Calculated properties

crystal, symmetry, case, functional, mean atomic volume [Å3/atom]
B2NAs, P-4m2, -1% (100) biaxial strain, PBE, 9.5